tetragonal V₂PuSrO₈ in I4̄m2, no. 119 by r²SCAN shifted to the HSE06 gap -> refractive index in the long-wavelength limit 2.07, ion-clamped dielectric constant 4.30, real part of the complex refractive index at 589 nm 2.15, birefringence in the long-wavelength limit 0.189, birefringence Δn at 589 nm 0.208, V-number 18
rhombohedral PbCs₆F₈ in R3̄, no. 148 by r²SCAN shifted to the HSE06 gap -> refractive index in the long-wavelength limit 1.58, ion-clamped dielectric constant 2.51, real part of the complex refractive index at 589 nm 1.60, birefringence in the long-wavelength limit 0.003, birefringence Δn at 589 nm 0.003, V-number 52
C15H14O5 in P21 by r²SCAN+rVV10 shifted to the HSE06 gap -> refractive index in the long-wavelength limit 1.68, ion-clamped dielectric constant 2.82, real part of the complex refractive index at 589 nm 1.72, birefringence in the long-wavelength limit 0.116, birefringence Δn at 589 nm 0.132, V-number 24
monoclinic CsGdN₄H₈ in Cc, no. 9 by r²SCAN shifted to the HSE06 gap -> refractive index in the long-wavelength limit 1.67, ion-clamped dielectric constant 2.80, real part of the complex refractive index at 589 nm 1.70, birefringence in the long-wavelength limit 0.032, birefringence Δn at 589 nm 0.040, V-number 31
orthorhombic SnMn₂PbO₈ in Cmmm, no. 65 by r²SCAN+U shifted to the HSE06 gap -> refractive index in the long-wavelength limit 2.50, ion-clamped dielectric constant 6.27, real part of the complex refractive index at 589 nm 2.74, birefringence in the long-wavelength limit 0.257, birefringence Δn at 589 nm 0.301, energy at which direct absorption first reaches 1 per micrometre 2.55 eV
triclinic Bi₂Ba₄O₉ in P1̄, no. 2 by r²SCAN shifted to the HSE06 gap -> refractive index in the long-wavelength limit 2.10, ion-clamped dielectric constant 4.42, real part of the complex refractive index at 589 nm 2.23, birefringence in the long-wavelength limit 0.036, birefringence Δn at 589 nm 0.048, energy at which direct absorption first reaches 1 per micrometre 2.65 eV
NaSbO2 in C2/c by r²SCAN shifted to the HSE06 gap -> refractive index in the long-wavelength limit 2.04, ion-clamped dielectric constant 4.16, real part of the complex refractive index at 589 nm 2.14, birefringence in the long-wavelength limit 0.177, birefringence Δn at 589 nm 0.235, energy at which direct absorption first reaches 1 per micrometre 2.74 eV
Na3YI6 in C2 by r²SCAN+rVV10 shifted to the HSE06 gap -> refractive index in the long-wavelength limit 1.92, ion-clamped dielectric constant 3.69, real part of the complex refractive index at 589 nm 1.98, birefringence in the long-wavelength limit 0.006, birefringence Δn at 589 nm 0.007, V-number 21
orthorhombic ordered Hg₀.₅Zn₀.₅Te in Pmn2₁, no. 31 by r²SCAN+rVV10 shifted to the HSE06 gap -> refractive index in the long-wavelength limit 3.08, ion-clamped dielectric constant 9.51, real part of the complex refractive index at 589 nm 3.58, birefringence in the long-wavelength limit 0.049, birefringence Δn at 589 nm 0.123, energy at which direct absorption first reaches 1 per micrometre 1.06 eV
Rb3Tl3CaBr8 in R-3m by r²SCAN+rVV10 shifted to the HSE06 gap -> refractive index in the long-wavelength limit 1.79, ion-clamped dielectric constant 3.22, real part of the complex refractive index at 589 nm 1.84, birefringence in the long-wavelength limit 0.025, birefringence Δn at 589 nm 0.030, V-number 23
tetragonal CaAs₄ in P4₁2₁2, no. 92 by r²SCAN+rVV10 shifted to the HSE06 gap -> refractive index in the long-wavelength limit 3.01, ion-clamped dielectric constant 9.09, real part of the complex refractive index at 589 nm 3.70, birefringence in the long-wavelength limit 0.025, birefringence Δn at 589 nm 0.029, energy at which direct absorption first reaches 1 per micrometre 1.87 eV
orthorhombic CrAgRb₂S₄ in Fddd, no. 70 by r²SCAN+rVV10 shifted to the HSE06 gap -> refractive index in the long-wavelength limit 2.31, ion-clamped dielectric constant 5.36, real part of the complex refractive index at 589 nm 2.44, birefringence in the long-wavelength limit 0.400, birefringence Δn at 589 nm 0.485, energy at which direct absorption first reaches 1 per micrometre 1.40 eV
orthorhombic CrAlBa₂Te₅ in Cmc2₁, no. 36 by r²SCAN+rVV10 shifted to the HSE06 gap -> refractive index in the long-wavelength limit 2.91, ion-clamped dielectric constant 8.44, real part of the complex refractive index at 589 nm 2.90, birefringence in the long-wavelength limit 0.198, birefringence Δn at 589 nm 0.188, energy at which direct absorption first reaches 1 per micrometre 1.16 eV
monoclinic C₁₄H₁₀ClNO₂ in Cc, no. 9 by r²SCAN+rVV10 shifted to the HSE06 gap -> refractive index in the long-wavelength limit 1.78, ion-clamped dielectric constant 3.15, real part of the complex refractive index at 589 nm 1.82, birefringence in the long-wavelength limit 0.252, birefringence Δn at 589 nm 0.285, V-number 22
Mg2FeTa2O8 in C2/c by r²SCAN+U shifted to the HSE06 gap -> refractive index in the long-wavelength limit 2.02, ion-clamped dielectric constant 4.06, real part of the complex refractive index at 589 nm 2.06, birefringence in the long-wavelength limit 0.049, birefringence Δn at 589 nm 0.052, V-number 29
CaNiFeO(PO4)2 in Pnma by r²SCAN+U shifted to the HSE06 gap -> refractive index in the long-wavelength limit 2.05, ion-clamped dielectric constant 4.20, real part of the complex refractive index at 589 nm 1.90, birefringence in the long-wavelength limit 0.209, birefringence Δn at 589 nm 0.508, energy at which direct absorption first reaches 1 per micrometre 1.81 eV
monoclinic Mg₂Rb₂O₃ in P2₁/c, no. 14 by r²SCAN shifted to the HSE06 gap -> refractive index in the long-wavelength limit 1.70, ion-clamped dielectric constant 2.89, real part of the complex refractive index at 589 nm 1.72, birefringence in the long-wavelength limit 0.026, birefringence Δn at 589 nm 0.029, V-number 41
orthorhombic RuPr₃O₇ in Amm2, no. 38 by r²SCAN shifted to the HSE06 gap -> refractive index in the long-wavelength limit 2.27, ion-clamped dielectric constant 5.17, real part of the complex refractive index at 589 nm 2.42, birefringence in the long-wavelength limit 0.043, birefringence Δn at 589 nm 0.048, energy at which direct absorption first reaches 1 per micrometre 2.68 eV
pyrite-type palladium(II) fluoride by r²SCAN shifted to the HSE06 gap -> refractive index in the long-wavelength limit 1.97, ion-clamped dielectric constant 3.90, real part of the complex refractive index at 589 nm 2.09, V-number 10, energy at which direct absorption first reaches 1 per micrometre 3.27 eV, calculated absorption threshold measured from the band-gap energy 0.24 eV
triclinic NaAuI₄O₁₂ in P1, no. 1 by r²SCAN shifted to the HSE06 gap -> refractive index in the long-wavelength limit 2.06, ion-clamped dielectric constant 4.24, real part of the complex refractive index at 589 nm 2.13, birefringence in the long-wavelength limit 0.203, birefringence Δn at 589 nm 0.235, V-number 19
orthorhombic BiCa₄NSe in Cmcm, no. 63 by r²SCAN shifted to the HSE06 gap with spin–orbit coupling -> refractive index in the long-wavelength limit 2.68, ion-clamped dielectric constant 7.16, real part of the complex refractive index at 589 nm 3.09, birefringence in the long-wavelength limit 0.092, birefringence Δn at 589 nm 0.129, energy at which direct absorption first reaches 1 per micrometre 1.60 eV
monoclinic ScP₂O₇ in P2₁, no. 4 by r²SCAN shifted to the HSE06 gap -> refractive index in the long-wavelength limit 2.97, ion-clamped dielectric constant 8.85, real part of the complex refractive index at 589 nm 1.30, birefringence in the long-wavelength limit 1.410, birefringence Δn at 589 nm 0.227, energy at which direct absorption first reaches 1 per micrometre 0.54 eV
rhombohedral CoGaB₂O₆ in R3̄, no. 148 by r²SCAN+U shifted to the HSE06 gap -> refractive index in the long-wavelength limit 2.00, ion-clamped dielectric constant 3.99, real part of the complex refractive index at 589 nm 2.05, birefringence in the long-wavelength limit 0.123, birefringence Δn at 589 nm 0.137, V-number 27
orthorhombic PbRb₂Br₄ in Pbam, no. 55 by r²SCAN+rVV10 shifted to the HSE06 gap -> refractive index in the long-wavelength limit 1.85, ion-clamped dielectric constant 3.41, real part of the complex refractive index at 589 nm 1.91, birefringence in the long-wavelength limit 0.039, birefringence Δn at 589 nm 0.048, V-number 20